Calculated properties

Compound & Space group & Method & Result \\
\hline
Sc$_2$SiSe$_5$ & C2/m & r2SCAN+rVV10 & unit cell volume (64 atoms) 1606 Å³ \\
filled skutterudite Fe$_4$CeP$_{12}$ & - & LAK & unit cell volume (Z = 2) 479.7 Å³; volume per atom 14.11 Å³ \\
Bi$_2$GeS$_4$ & R-3m & r2SCAN+rVV10 & unit cell volume (hexagonal axes, Z = 3) 509.7 Å³ \\
chalcopyrite AgInSe2 & I-42d & r2SCAN+D3(BJ) & unit cell volume (16 atoms) 441.7 Å³ \\
CuSr$_4$O$_5$ & P4$_2$/mmc & r²SCAN & unit cell volume 314.6 Å³; number of atoms in the cell 20; volume per atom 15.73 Å³ \\
titanium trialuminide & Fmmm & r²SCAN & unit cell volume (16 atoms) 250.4 Å³ \\
Pt$_2$Cs$_3$FrH$_4$ & Amm2 & PET-MAD-S 1.6 (machine-learned potential) & unit cell volume (20 atoms) 540.4 Å³; volume per atom 27.02 Å³ \\
Cs3ScSe3 & C2/m & r2SCAN+rVV10 & unit cell volume 1144 Å³; number of formula units Z 4 \\
AlGaP$_2$ & P-4m2 & GFN1-xTB (tight binding) & unit cell volume 87.69 Å³; number of formula units Z 1 \\
GaAgRhMg & F-43m & DFT-LDA & unit cell volume (16 atoms) 233.4 Å³ \\
Cu$_2$MgGeTeSe$_3$ & Cm & PET-OMat-S+D3(BJ) (machine-learned potential) & unit cell volume (Z = 2) 377.0 Å³ \\
zinc germanate & R-3 & BLYP & unit cell volume (hexagonal axes, Z = 18) 1796 Å³ \\